Simulation summary

Formula; Space group; Case; Functional; Remark; Result
Sr6SnO8; Fm-3m; Mn_Sn center; r2SCAN with HSE06 band edges; further charges may be stable; "number of singly occupied orbitals in the +1 charge state 2; number of singly occupied orbitals in the 0 charge state 3"
Tb2Ti2O5S2; I4/mmm; N_O center, Wyckoff position 8g (0, 0.5, 0.1); r2SCAN with HSE06 band edges; further charges may be stable; "number of singly occupied orbitals in the 0 charge state 1; number of singly occupied orbitals in the -1 charge state 0.00"
CdBeS2; Pna21; Cd_i center; r2SCAN with HSE06 band edges; -; "number of singly occupied orbitals in the +2 charge state 0.00; number of singly occupied orbitals in the +1 charge state 1; number of singly occupied orbitals in the 0 charge state 0.00; number of singly occupied orbitals in the -1 charge state 1; number of singly occupied orbitals in the -2 charge state 0.00"
Rb3Tl2I5; C2/m; Va_I center, 2c (0, 0, 0.5); r2SCAN+rVV10 with HSE06 band edges; -; "number of singly occupied orbitals in the +1 charge state 0.00; number of singly occupied orbitals in the 0 charge state 1; number of singly occupied orbitals in the -1 charge state 0.00"
Ag3NbS4; P-43m; Cl_S center; r2SCAN+rVV10 with HSE06 band edges; -; "number of singly occupied orbitals in the +1 charge state 0.00; number of singly occupied orbitals in the 0 charge state 1; number of singly occupied orbitals in the -1 charge state 0.00"
Bi2Si3O9; P63/m; Va_Si center; r2SCAN with HSE06 band edges; -; "number of singly occupied orbitals in the +3 charge state 1; number of singly occupied orbitals in the +2 charge state 0.00; number of singly occupied orbitals in the 0 charge state 0.00; number of singly occupied orbitals in the -1 charge state 1; number of singly occupied orbitals in the -2 charge state 0.00; number of singly occupied orbitals in the -4 charge state 0.00"
double perovskite Sr2InTaO6; -; Ni_Ta center; r2SCAN with HSE06 band edges; -; "number of singly occupied orbitals in the +2 charge state 1; number of singly occupied orbitals in the +1 charge state 2; number of singly occupied orbitals in the 0 charge state 1; number of singly occupied orbitals in the -1 charge state 0.00; number of singly occupied orbitals in the -2 charge state 1; number of singly occupied orbitals in the -3 charge state 2"
Ca4NiO6; R-3c; La_Ca center, atomic position 18e: 0.37, 0, 0.25; r2SCAN with HSE06 band edges; further charges may be stable; "number of singly occupied orbitals in the +1 charge state 0.00; number of singly occupied orbitals in the 0 charge state 1"
wurtzite MgSe; P63mc; Al on Mg's site; r2SCAN+rVV10 with HSE06 band edges; further charges may be stable; "number of singly occupied orbitals in the +1 charge state 0.00; number of singly occupied orbitals in the 0 charge state 1"
AlF3; P4/nmm; interstitial F; r2SCAN with HSE06 band edges; -; "number of singly occupied orbitals in the 0 charge state 1; number of singly occupied orbitals in the -1 charge state 0.00"
zinc-blende Ge0.5Si0.5; -; Hf_Si center; r2SCAN with HSE06 band edges; -; "number of singly occupied orbitals in the +1 charge state 1; number of singly occupied orbitals in the 0 charge state 0.00; number of singly occupied orbitals in the -1 charge state 1"
6H-SiC; P63mc; interstitial Si; r2SCAN with HSE06 band edges; further charges may be stable; "number of singly occupied orbitals in the +4 charge state 0.00; number of singly occupied orbitals in the +2 charge state 0.00; number of singly occupied orbitals in the +1 charge state 1; number of singly occupied orbitals in the 0 charge state 0.00"